Simulation summary

| Compound | Space group | Case | Method | Remark | Result |
|---|---|---|---|---|---|
| NbVFe₂(110) | P4/mmm | slab thickness = 7.9 Å | PBEsol+DMFT | - | max. long-lived d moment (PM state) 0.558 μ_B; maximum equal-time d-shell moment 1.940 μ_B; quasi-particle mass in units of the bare band mass 1.555 |
| non-crystalline Al₁₈.₁₈O₆₃.₆₄Zr₁₈.₁₈ | - | point defect Cᵢ, site-averaged | HSE | this method failed its lab check; a learned potential made the glass | U_eff = E(q+1) + E(q−1) − 2E(q) at q = -3 -1.02 eV |
| ZnAl4O7 | C2/c | electrons | HSE06 with spin–orbit coupling | - | maximum power factor divided by relaxation time at room temperature 2.7 ×10¹⁰ W/(m K² s); maximum power factor divided by relaxation time at 600 K 7.4 ×10¹⁰ W/(m K² s); maximum power factor divided by relaxation time at 900 K 14 ×10¹⁰ W/(m K² s) |
| Li₂BaHfCl₈ | C2/m | - | HSE | - | calculated direct gap E_g^dir 4.79 eV; calculated fundamental gap including spin–orbit effects 4.77 eV; calculated smallest same-k valence-to-conduction gap with SOC 4.77 eV |
| ScZrCSe | P-3m1 | - | r²SCAN | - | real dielectric function ε_1(633 nm) 9.1; ε_2 at 633 nm 9.3 |
| Ti₄ZnPN₂ | P-6m2 | - | r²SCAN | - | Drude plasma frequency 2.98 eV; rms Fermi velocity ⟨v_F²⟩^(1/2) 3.37 ×10⁵ m/s; ρλ 19.4 ×10⁻¹⁶ Ω m²; min. plasma freq. 2.29 eV; maximum plasma frequency 3.27 eV; electrical resistivity times electron mean free path (ρ·λ) for transport along the best axis 16.2 ×10⁻¹⁶ Ω m² |
| Ni2Fe3P6TeO24 | R3 | - | HSE | - | calculated direct gap E_g^dir 2.38 eV; calculated fundamental gap including spin–orbit effects 1.35 eV |
| TiNiCu₂ | F-43m | - | r²SCAN | - | heat of formation -0.1 eV/atom |
| TaNiB | P2₁/m | - | r²SCAN | - | ρ × λ (worst axis) 49.8 ×10⁻¹⁶ Ω m² |
| Ru₂RhPt | P4mm | - | r²SCAN | - | absorptive part of the interband relative permittivity at 3 eV 20; absorptive part of the interband relative permittivity at 5 eV 4.6 |
| non-crystalline As₄₀Te₃₁Ge₂₉ | - | - | r²SCAN+rVV10 | a learned potential made the glass | ρ 5.224 g cm⁻³; Young's modulus 30.678 GPa; average coordination number 2.997; average bond distance 2.559 Å; energy of formation ΔE_f 0.087 eV/atom |
| NiAu₅Zn₆ | Immm | - | r²SCAN | - | unscreened Drude ħω_p 8.00 eV; unscreened plasma energy (minimum over polarisation directions) 7.62 eV; energy of the lowest plasmon mode 11.78 eV; −ε_1/ε_2 at 633 nm 1.1; solar absorptance of an opaque sample 22 %; daylight transmission at 10 nm thickness 32 % |